First-principles data

DFT-HSE06 run on In0.5Al0.5P/In0.5Ga0.5P(001) heterojunction with an interfacial N_P defect, at a coverage of 1.55 × 10¹⁴ atoms cm⁻² finished: energy to transfer the dopant from the In0.5Ga0.5P interior to the interface = -0.60 eV, energy to transfer the dopant from the In0.5Al0.5P interior to the interface = 0.00 eV, partition energy in In0.5Al0.5P relative to In0.5Ga0.5P = -0.60 eV, change in the band offsets of In0.5Al0.5P relative to In0.5Ga0.5P = 0.00 eV
DFT-r2SCAN run on Pt(311) contact on GaN(10-10) with N replaced by Te at the interface, at a coverage of 2.02 × 10¹⁴ atoms cm⁻² (remark: the reference site may not be converged; a lone dopant may differ; an idealized interface; this method failed its lab check on Si and Ge) finished: energy to transfer the dopant from the GaN interior to the interface = -5.25 eV
DFT-HSE06 run on NiGe(001) contact to Ge(001) with arsenic substituted for germanium at the interface, at a coverage of 1.03 × 10¹⁴ atoms cm⁻² (remark: the contact is strongly strained; the reference site may not be converged; an idealized interface; the same calculation in r2SCAN failed its lab check) finished: solute segregation energy ΔE_seg referenced to a bulk-like site in Ge = -1.05 eV, energy to transfer the dopant from the NiGe interior to the interface = -0.60 eV, partitioning energy (bulk NiGe minus bulk Ge) = -0.45 eV
DFT-HSE06 run on Sb in place of Si at the interface of NiSi(010) on Si(001), 1.69×10¹⁴ per cm² (remark: the reference site may not be converged; an idealized interface; the same calculation in r2SCAN failed its lab check) finished: solute segregation energy ΔE_seg referenced to a bulk-like site in Si = -0.86 eV, energy to transfer the dopant from the NiSi interior to the interface = -1.04 eV, partitioning energy (bulk NiSi minus bulk Si) = 0.18 eV
DFT-r2SCAN run on Bi substituting for Ge or Si at the Si0.75Ge0.25/Si(110) heterointerface, at a coverage of 1.19 × 10¹⁴ atoms cm⁻² (remark: the alloy is an ordered stand-in) finished: solute segregation energy ΔE_seg referenced to a bulk-like site in Si = -0.02 eV, energy to transfer the dopant from the Si0.75Ge0.25 interior to the interface = -0.01 eV, partitioning energy (bulk Si0.75Ge0.25 minus bulk Si) = -0.01 eV
DFT-HSE06 run on W substituting for Ti at the C54-TiSi2(111)/Si(001) interface, at a coverage of 1.12 × 10¹⁴ atoms cm⁻² (remark: an idealized interface; the same calculation in r2SCAN failed its lab check) finished: interface segregation energy relative to bulk C54-TiSi2 = -0.03 eV, ΔSBH for electrons (doped − undoped) = -0.03 eV
DFT-r2SCAN run on Tl in place of Ge or Si at the interface of Si0.5Ge0.5 on Si(001), 1.69×10¹⁴ per cm² (remark: the alloy is an ordered stand-in) finished: solute segregation energy ΔE_seg referenced to a bulk-like site in Si = -0.24 eV, energy to transfer the dopant from the Si0.5Ge0.5 interior to the interface = 0.05 eV, partitioning energy (bulk Si0.5Ge0.5 minus bulk Si) = -0.29 eV
DFT-HSE06 run on substitutional N on the Si site at the GaP/Si(001) interface, at a coverage of 1.69 × 10¹⁴ atoms cm⁻² (remark: another sort of site lies lower) finished: solute segregation energy ΔE_seg referenced to a bulk-like site in Si = -0.55 eV, band offset shift (GaP − Si) = -0.03 eV
DFT-r2SCAN run on Sc in place of Ti at the interface of TiSi(111) on Si(001), 1.12×10¹⁴ per cm² (remark: an idealized interface; this method failed its lab check) finished: energy to transfer the dopant from the TiSi interior to the interface = -0.70 eV, ΔSBH for electrons (doped − undoped) = 0.01 eV
DFT-HSE06 run on Zr in place of Ni at the interface of NiSi(100) on Si(111), 1.3×10¹⁴ per cm² (remark: another sort of site lies lower; the contact is strongly strained; an idealized interface; the same calculation in r2SCAN failed its lab check) finished: energy to transfer the dopant from the NiSi interior to the interface = -1.27 eV
DFT-r2SCAN run on substitutional Sn on the Si site at the GaP/Si(001) interface, at a coverage of 1.69 × 10¹⁴ atoms cm⁻² finished: solute segregation energy ΔE_seg referenced to a bulk-like site in Si = -0.09 eV, band offset shift (GaP − Si) = 0.03 eV
DFT-r2SCAN run on Cu_i at the In0.5Al0.5As/In0.5Ga0.5As(001) heterointerface, at a coverage of 1.44 × 10¹⁴ atoms cm⁻² finished: energy to transfer the dopant from the In0.5Ga0.5As interior to the interface = 0.06 eV, energy to transfer the dopant from the In0.5Al0.5As interior to the interface = -0.02 eV, partition energy in In0.5Al0.5As relative to In0.5Ga0.5As = 0.08 eV